compound	symmetry	functional	result
orthorhombic Gd3Ir	Pnma	DFT (r2SCAN)	Js 2.39 T; electron spin polarisation at εF 20 %
cubic NaLi4Zn3F12	Im-3	DFT (r2SCAN)	Js 0.058 T; electron spin polarisation at εF -100 %
monoclinic Ba3InP	C2/m	r2SCAN+rVV10	Js 0.018 T; electron spin polarisation at εF 47 %
monoclinic CrMn6Ga3	P2_1/m	DFT (r2SCAN)	Js 0.90 T; electron spin polarisation at εF -5 %
Y5Al2Sb	I4/mcm	DFT (r2SCAN)	Js 0.10 T; electron spin polarisation at εF 55 %
orthorhombic Zr11Ir4Zn9	Cmmm	DFT (r2SCAN)	Js 0.059 T; electron spin polarisation at εF -5 %
monoclinic Cs2Np2PuTe6	C2/m	r2SCAN+rVV10	Js 0.30 T; electron spin polarisation at εF 100 %
monoclinic RaYb2F8	C2/m	DFT (r2SCAN)	Js 0.15 T
tetragonal Co2NiRh	I4/mmm	DFT (r2SCAN)	Js 1.42 T; electron spin polarisation at εF -57 %
monoclinic Na2PaSb2Se6	C2/m	r2SCAN+rVV10	Js 0.038 T
cubic Cu6CoO8	Fm-3m	r2SCAN+U	Js 0.063 T; electron spin polarisation at εF 100 %
tetragonal KRa4F10	I4/m	DFT (r2SCAN)	Js 0.036 T; electron spin polarisation at εF -99 %
triclinic Ba6Co25S27	P-1	DFT (r2SCAN)	Js 0.011 T
monoclinic K3LiPu2S6	C2/m	r2SCAN+rVV10	Js 0.31 T
monoclinic BaTi2(P2O7)2	C2/c	r2SCAN+U	Js 0.085 T
V3RuIr6	P21/m	DFT (r2SCAN)	Js 0.11 T; electron spin polarisation at εF 27 %
Pu2RuAg	P4/mmm	DFT (r2SCAN)	Js 1.41 T; electron spin polarisation at εF 70 %
rhombohedral RaCo2(PO4)2	R-3	r2SCAN+U	Js 0.43 T
rhombohedral La2MgAlO6	R-3	DFT (r2SCAN)	Js 0.10 T; electron spin polarisation at εF -98 %
rhombohedral Ti4SnC2	R-3m	DFT (r2SCAN)	Js 0.034 T; electron spin polarisation at εF 30 %
Li3AmS3	R-3	DFT (r2SCAN)	Js 0.50 T; electron spin polarisation at εF 100 %
orthorhombic Ba6MgAu2	Immm	DFT (r2SCAN)	Js 0.013 T; electron spin polarisation at εF -17 %
tetragonal V2MnNiIr2Al2	P-4m2	DFT (r2SCAN)	Js 0.019 T; electron spin polarisation at εF 12 %
monoclinic Np2O2Cl5	C2/m	r2SCAN+U	Js 0.24 T; electron spin polarisation at εF 100 %